Computed values

Q: What does HSE06 with spin–orbit coupling give for n-type conduction in AgAuTeSe<sub>3</sub> [P2<sub>1</sub>/m]?
A: The Seebeck coefficient S at T = 900 K and doping concentration 1e+18 cm⁻³ is -15 μV K⁻¹, the Seebeck coefficient S at T = 900 K and doping concentration 1e+19 cm⁻³ is -160 μV K⁻¹, the Seebeck coefficient S at T = 900 K and doping concentration 1e+20 cm⁻³ is -210 μV K⁻¹ and the Seebeck coefficient S at T = 900 K and doping concentration 1e+21 cm⁻³ is -94 μV K⁻¹.

Task: estimate the r2SCAN with spin–orbit coupling result for electrons in BaMgSi [P4/nmm] (remark: The undoped crystal's own electrons and holes change the coefficient by 10 μV/K or more up to 10²⁰ per cm³ at 300 K, up to 10²⁰ at 600 K and up to 10²⁰ at 900 K, and the second set's often at heavier doping and lower temperature too. Those values, of which some even have their sign reversed, hang on the overlap, and on giving electrons and holes the same relaxation time. r2SCAN can close a real gap. HSE06 gives these bands no gap).
Answer: Seebeck coefficient S at T = 900 K and doping concentration 1e+18 cm⁻³ 22 μV K⁻¹, Seebeck coefficient S at T = 900 K and doping concentration 1e+19 cm⁻³ 21 μV K⁻¹, Seebeck coefficient S at T = 900 K and doping concentration 1e+20 cm⁻³ 13 μV K⁻¹ and Seebeck coefficient S at T = 900 K and doping concentration 1e+21 cm⁻³ -52 μV K⁻¹

Q: What does HSE06 with spin–orbit coupling give for mobile holes (h⁺) in TiSe<sub>3</sub> [P2<sub>1</sub>/m]?
A: The Seebeck coefficient S at T = 900 K and doping concentration 1e+18 cm⁻³ is -163 μV K⁻¹, the Seebeck coefficient S at T = 900 K and doping concentration 1e+20 cm⁻³ is 231 μV K⁻¹ and the Seebeck coefficient S at T = 900 K and doping concentration 1e+21 cm⁻³ is 101 μV K⁻¹.

Task: estimate the r2SCAN with spin–orbit coupling result for mobile holes (h⁺) in Ba<sub>2</sub>MgTeO<sub>6</sub> [Fm-3m].
Answer: Seebeck coefficient S at T = 900 K and doping concentration 1e+18 cm⁻³ 848 μV K⁻¹, Seebeck coefficient S at T = 900 K and doping concentration 1e+19 cm⁻³ 650 μV K⁻¹, Seebeck coefficient S at T = 900 K and doping concentration 1e+20 cm⁻³ 452 μV K⁻¹ and Seebeck coefficient S at T = 900 K and doping concentration 1e+21 cm⁻³ 254 μV K⁻¹

Task: estimate the HSE06 with spin–orbit coupling result for n-type conduction in Lu<sub>4</sub>Zr<sub>3</sub>O<sub>12</sub> [P1].
Answer: Seebeck coefficient S at T = 900 K and doping concentration 1e+18 cm⁻³ -800 μV K⁻¹, Seebeck coefficient S at T = 900 K and doping concentration 1e+19 cm⁻³ -601 μV K⁻¹, Seebeck coefficient S at T = 900 K and doping concentration 1e+20 cm⁻³ -403 μV K⁻¹ and Seebeck coefficient S at T = 900 K and doping concentration 1e+21 cm⁻³ -207 μV K⁻¹

Task: estimate the r2SCAN with spin–orbit coupling result for n-type conduction in PbSnTe<sub>2</sub> [R-3m] (remark: The undoped crystal's own electrons and holes change the coefficient by 10 μV/K or more up to 10¹⁸ per cm³ at 300 K, up to 10¹⁹ at 600 K and up to 10²⁰ at 900 K, and the second set's often at heavier doping and lower temperature too. Those values, of which some even have their sign reversed, hang on the gap, and on giving electrons and holes the same relaxation time. r2SCAN usually makes a gap too narrow. HSE06 gives these bands a gap of 0.06 eV).
Answer: Seebeck coefficient S at T = 900 K and doping concentration 1e+18 cm⁻³ 30 μV K⁻¹, Seebeck coefficient S at T = 900 K and doping concentration 1e+19 cm⁻³ -28 μV K⁻¹, Seebeck coefficient S at T = 900 K and doping concentration 1e+20 cm⁻³ -171 μV K⁻¹ and Seebeck coefficient S at T = 900 K and doping concentration 1e+21 cm⁻³ -107 μV K⁻¹

Task: estimate the r2SCAN with spin–orbit coupling result for electrons in Y3Au3Sb4 [I-43d] (remark: The undoped crystal's own electrons and holes change the coefficient by 10 μV/K or more up to 10¹⁸ per cm³ at 600 K and up to 10¹⁹ at 900 K, and the second set's often at heavier doping and lower temperature too. Those values hang on the gap, and on giving electrons and holes the same relaxation time. r2SCAN usually makes a gap too narrow. HSE06 gives these bands a gap of 0.86 eV).
Answer: Seebeck coefficient S at T = 900 K and doping concentration 1e+18 cm⁻³ -344 μV K⁻¹, Seebeck coefficient S at T = 900 K and doping concentration 1e+19 cm⁻³ -405 μV K⁻¹, Seebeck coefficient S at T = 900 K and doping concentration 1e+20 cm⁻³ -246 μV K⁻¹ and Seebeck coefficient S at T = 900 K and doping concentration 1e+21 cm⁻³ -82 μV K⁻¹

Q: What does r2SCAN with spin–orbit coupling give for holes in SiO2 [P21/c]?
A: The Seebeck coefficient S at T = 900 K and doping concentration 1e+18 cm⁻³ is 817 μV K⁻¹, the Seebeck coefficient S at T = 900 K and doping concentration 1e+19 cm⁻³ is 618 μV K⁻¹, the Seebeck coefficient S at T = 900 K and doping concentration 1e+20 cm⁻³ is 421 μV K⁻¹ and the Seebeck coefficient S at T = 900 K and doping concentration 1e+21 cm⁻³ is 228 μV K⁻¹.

Q: What does HSE06 with spin–orbit coupling give for holes in MgSi2B12 [Pnma]?
A: The Seebeck coefficient S at T = 900 K and doping concentration 1e+18 cm⁻³ is 732 μV K⁻¹, the Seebeck coefficient S at T = 900 K and doping concentration 1e+19 cm⁻³ is 534 μV K⁻¹, the Seebeck coefficient S at T = 900 K and doping concentration 1e+20 cm⁻³ is 336 μV K⁻¹ and the Seebeck coefficient S at T = 900 K and doping concentration 1e+21 cm⁻³ is 142 μV K⁻¹.

Q: What does HSE06 with spin–orbit coupling give for n-type conduction in pyrochlore Ca<sub>2</sub>Ta<sub>2</sub>O<sub>7</sub>?
A: The Seebeck coefficient S at T = 900 K and doping concentration 1e+18 cm⁻³ is -736 μV K⁻¹, the Seebeck coefficient S at T = 900 K and doping concentration 1e+19 cm⁻³ is -538 μV K⁻¹, the Seebeck coefficient S at T = 900 K and doping concentration 1e+20 cm⁻³ is -342 μV K⁻¹ and the Seebeck coefficient S at T = 900 K and doping concentration 1e+21 cm⁻³ is -161 μV K⁻¹.

Q: What does HSE06 with spin–orbit coupling give for electrons in hexagonal InGaO3 [P63/mmc]?
A: The Seebeck coefficient S at T = 900 K and doping concentration 1e+18 cm⁻³ is -455 μV K⁻¹, the Seebeck coefficient S at T = 900 K and doping concentration 1e+19 cm⁻³ is -261 μV K⁻¹ and the Seebeck coefficient S at T = 900 K and doping concentration 1e+20 cm⁻³ is -102 μV K⁻¹.

Q: What does r2SCAN with spin–orbit coupling give for mobile holes (h⁺) in Cu<sub>2</sub>AlBS<sub>4</sub> [I-4]?
A: The Seebeck coefficient S at T = 900 K and doping concentration 1e+18 cm⁻³ is 814 μV K⁻¹, the Seebeck coefficient S at T = 900 K and doping concentration 1e+19 cm⁻³ is 616 μV K⁻¹, the Seebeck coefficient S at T = 900 K and doping concentration 1e+20 cm⁻³ is 418 μV K⁻¹ and the Seebeck coefficient S at T = 900 K and doping concentration 1e+21 cm⁻³ is 226 μV K⁻¹.

Q: What does r2SCAN with spin–orbit coupling give for mobile holes (h⁺) in Ca<sub>2</sub>SnTe<sub>3</sub> [Immm] (remark: The undoped crystal's own electrons and holes change the coefficient by 10 μV/K or more up to 10¹⁸ per cm³ at 900 K, and the second set's often at heavier doping and lower temperature too. Those values hang on the gap, and on giving electrons and holes the same relaxation time. r2SCAN usually makes a gap too narrow. HSE06 gives these bands a gap of 1.51 eV)?
A: The Seebeck coefficient S at T = 900 K and doping concentration 1e+18 cm⁻³ is 677 μV K⁻¹, the Seebeck coefficient S at T = 900 K and doping concentration 1e+19 cm⁻³ is 496 μV K⁻¹, the Seebeck coefficient S at T = 900 K and doping concentration 1e+20 cm⁻³ is 297 μV K⁻¹ and the Seebeck coefficient S at T = 900 K and doping concentration 1e+21 cm⁻³ is 92 μV K⁻¹.

Q: What does HSE06 with spin–orbit coupling give for mobile holes (h⁺) in TiSe<sub>5</sub> [Cmcm]?
A: The Seebeck coefficient S at T = 900 K and doping concentration 1e+18 cm⁻³ is -33 μV K⁻¹, the Seebeck coefficient S at T = 900 K and doping concentration 1e+19 cm⁻³ is 6 μV K⁻¹ and the Seebeck coefficient S at T = 900 K and doping concentration 1e+20 cm⁻³ is 95 μV K⁻¹.

Q: What does r2SCAN with spin–orbit coupling give for n-type conduction in GeNb<sub>2</sub>O<sub>6</sub> [C2/c]?
A: The Seebeck coefficient S at T = 900 K and doping concentration 1e+18 cm⁻³ is -796 μV K⁻¹, the Seebeck coefficient S at T = 900 K and doping concentration 1e+19 cm⁻³ is -598 μV K⁻¹, the Seebeck coefficient S at T = 900 K and doping concentration 1e+20 cm⁻³ is -400 μV K⁻¹ and the Seebeck coefficient S at T = 900 K and doping concentration 1e+21 cm⁻³ is -205 μV K⁻¹.

Task: estimate the r2SCAN with spin–orbit coupling result for electrons in NbO2 [C2/m] (remark: The undoped crystal's own electrons and holes change the coefficient by 10 μV/K or more up to 10²⁰ per cm³ at 300 K, up to 10²¹ at 600 K and up to 10²¹ at 900 K, and the second set's often at heavier doping and lower temperature too. Those values hang on the overlap, and on giving electrons and holes the same relaxation time. r2SCAN can close a real gap. HSE06 gives these bands a gap of 0.33 eV).
Answer: Seebeck coefficient S at T = 900 K and doping concentration 1e+18 cm⁻³ -45 μV K⁻¹, Seebeck coefficient S at T = 900 K and doping concentration 1e+19 cm⁻³ -46 μV K⁻¹, Seebeck coefficient S at T = 900 K and doping concentration 1e+20 cm⁻³ -49 μV K⁻¹ and Seebeck coefficient S at T = 900 K and doping concentration 1e+21 cm⁻³ -71 μV K⁻¹

Q: What does r2SCAN with spin–orbit coupling give for mobile holes (h⁺) in w-BAs?
A: The Seebeck coefficient S at T = 900 K and doping concentration 1e+18 cm⁻³ is 551 μV K⁻¹, the Seebeck coefficient S at T = 900 K and doping concentration 1e+19 cm⁻³ is 358 μV K⁻¹ and the Seebeck coefficient S at T = 900 K and doping concentration 1e+20 cm⁻³ is 184 μV K⁻¹.

Task: estimate the HSE06 with spin–orbit coupling result for n-type conduction in CdZnSeS [P3m1].
Answer: Seebeck coefficient S at T = 900 K and doping concentration 1e+18 cm⁻³ -405 μV K⁻¹, Seebeck coefficient S at T = 900 K and doping concentration 1e+19 cm⁻³ -216 μV K⁻¹ and Seebeck coefficient S at T = 900 K and doping concentration 1e+20 cm⁻³ -76 μV K⁻¹

Q: What does HSE06 with spin–orbit coupling give for n-type conduction in TeSe<sub>2</sub> [P2<sub>1</sub>]?
A: The Seebeck coefficient S at T = 900 K and doping concentration 1e+18 cm⁻³ is -674 μV K⁻¹, the Seebeck coefficient S at T = 900 K and doping concentration 1e+19 cm⁻³ is -482 μV K⁻¹, the Seebeck coefficient S at T = 900 K and doping concentration 1e+20 cm⁻³ is -288 μV K⁻¹ and the Seebeck coefficient S at T = 900 K and doping concentration 1e+21 cm⁻³ is -116 μV K⁻¹.

Task: estimate the HSE06 with spin–orbit coupling result for n-type conduction in ordered GaAs<sub>0.25</sub>P<sub>0.75</sub> [P-43m].
Answer: Seebeck coefficient S at T = 900 K and doping concentration 1e+18 cm⁻³ -586 μV K⁻¹, Seebeck coefficient S at T = 900 K and doping concentration 1e+19 cm⁻³ -394 μV K⁻¹, Seebeck coefficient S at T = 900 K and doping concentration 1e+20 cm⁻³ -242 μV K⁻¹ and Seebeck coefficient S at T = 900 K and doping concentration 1e+21 cm⁻³ -148 μV K⁻¹

Q: What does HSE06 with spin–orbit coupling give for n-type conduction in In<sub>5</sub>As<sub>3</sub>Se<sub>3</sub> [Pmm2]?
A: The Seebeck coefficient S at T = 900 K and doping concentration 1e+18 cm⁻³ is -338 μV K⁻¹ and the Seebeck coefficient S at T = 900 K and doping concentration 1e+19 cm⁻³ is -164 μV K⁻¹.

Q: What does HSE06 with spin–orbit coupling give for n-type conduction in α-Ti<sub>3</sub>AlC<sub>2</sub>?
A: The Seebeck coefficient S at T = 900 K and doping concentration 1e+18 cm⁻³ is 12 μV K⁻¹, the Seebeck coefficient S at T = 900 K and doping concentration 1e+19 cm⁻³ is 12 μV K⁻¹, the Seebeck coefficient S at T = 900 K and doping concentration 1e+20 cm⁻³ is 11 μV K⁻¹ and the Seebeck coefficient S at T = 900 K and doping concentration 1e+21 cm⁻³ is 7 μV K⁻¹.

Task: estimate the r2SCAN with spin–orbit coupling result for mobile holes (h⁺) in CuAlGeSe<sub>4</sub> [I-4] (remark: The undoped crystal's own electrons and holes change the coefficient by 10 μV/K or more up to 10¹⁸ per cm³ at 900 K, and the second set's often at heavier doping and lower temperature too. Those values hang on the gap, and on giving electrons and holes the same relaxation time. r2SCAN usually makes a gap too narrow. HSE06 gives these bands a gap of 1.95 eV).
Answer: Seebeck coefficient S at T = 900 K and doping concentration 1e+18 cm⁻³ 763 μV K⁻¹, Seebeck coefficient S at T = 900 K and doping concentration 1e+19 cm⁻³ 600 μV K⁻¹, Seebeck coefficient S at T = 900 K and doping concentration 1e+20 cm⁻³ 403 μV K⁻¹ and Seebeck coefficient S at T = 900 K and doping concentration 1e+21 cm⁻³ 211 μV K⁻¹

Task: estimate the HSE06 with spin–orbit coupling result for mobile holes (h⁺) in Y<sub>2</sub>Ti<sub>2</sub>O<sub>7</sub> [Cmc2<sub>1</sub>] (remark: The holes are so heavy that they may hop rather than move in bands, which the calculation assumes).
Answer: Seebeck coefficient S at T = 900 K and doping concentration 1e+18 cm⁻³ 858 μV K⁻¹, Seebeck coefficient S at T = 900 K and doping concentration 1e+19 cm⁻³ 660 μV K⁻¹, Seebeck coefficient S at T = 900 K and doping concentration 1e+20 cm⁻³ 461 μV K⁻¹ and Seebeck coefficient S at T = 900 K and doping concentration 1e+21 cm⁻³ 263 μV K⁻¹